First-principles data

Task: estimate the DFT (r2SCAN) result for the Au₂Ca (011) surface (space group Imma) (CaAu-terminated, with Au beneath).
Answer: direction-averaged surface stress (tensile positive) 0.1 N/m

Q: What does DFT (r2SCAN) give for a (110)-oriented surface of popovite (Cu₅O₁₀As₂) (CuO-terminated, with O beneath)?
A: The direction-averaged surface stress (tensile positive) is 0.0 N/m.

Q: What does r²SCAN+rVV10 give for the Bi₈Se₃ (011̄2) surface (space group R3̄m) (terminated by a half-occupied layer of Se, with Bi beneath)?
A: The direction-averaged surface stress (tensile positive) is 0.1 N/m.

Task: estimate the DFT (r2SCAN) result for the (111) surface of Cr3RhN (space group Pm-3m) (ending in half a plane of N over Cr3Rh).
Answer: direction-averaged surface stress (tensile positive) 1.2 N/m

Q: What does DFT (r2SCAN) give for the TaAlO₄ (001) surface (space group Pbcn) (terminated by 2 O, with AlTa beneath)?
A: The direction-averaged surface stress (tensile positive) is 0.5 N/m.

Q: What does DFT (r2SCAN) give for the Co₂ErB₂ (001) surface (space group I4/mmm) (terminated by a half-occupied layer of Er, with B beneath)?
A: The direction-averaged surface stress (tensile positive) is 0.8 N/m.

Q: What does DFT (r2SCAN) give for the NiMg₄ (310) surface (space group I4/m) (Mg-terminated, with Mg beneath)?
A: The direction-averaged surface stress (tensile positive) is 1.1 N/m.

Q: What does DFT (r2SCAN) give for the Ruddlesden–Popper Co₃La₄O₁₀ (100) surface (space group P2₁/c) (O-terminated, with La beneath)?
A: The direction-averaged surface stress (tensile positive) is 1.9 N/m.

Q: What does DFT (r2SCAN) give for the Al₅Ru₆Mo (100) surface (space group Immm) (Al5Ru6Mo-terminated, with Al5Ru6Mo beneath)?
A: The direction-averaged surface stress (tensile positive) is 3.4 N/m.

Task: estimate the DFT (r2SCAN) result for the (112) surface of YNiGa4 (space group Cmcm) (ending in Ga over Ni).
Answer: direction-averaged surface stress (tensile positive) 1.6 N/m

Q: What does DFT (r2SCAN) give for the (001) surface of VNiGe (space group Pnma) (ending in V over Ge)?
A: The direction-averaged surface stress (tensile positive) is 1.8 N/m.

Task: estimate the DFT (r2SCAN) result for the Yb₂O₂Se (0001) surface (space group P3̄m1) (O-terminated, with Yb beneath).
Answer: direction-averaged surface stress (tensile positive) 4.3 N/m

Q: What does DFT (r2SCAN) give for the (01-11) surface of RuIr2 (space group P-3m1) (ending in RuIr2 over RuIr2)?
A: The direction-averaged surface stress (tensile positive) is 4.0 N/m.

Q: What does r²SCAN+rVV10 give for the rock-salt PbSe (210) surface (PbSe-terminated, with PbSe beneath)?
A: The direction-averaged surface stress (tensile positive) is 0.0 N/m.

Q: What does DFT (r2SCAN) give for the L12 SnNi₃ (111) surface (space group Pm3̄m) (SnNi3-terminated, with SnNi3 beneath)?
A: The direction-averaged surface stress (tensile positive) is 3.1 N/m.

Q: What does DFT (r2SCAN) give for the Cu₂LaO₄ (001) surface (space group I4₁/a) (terminated by a half-occupied layer of Cu, with 2 O beneath)?
A: The direction-averaged surface stress (tensile positive) is 1.2 N/m.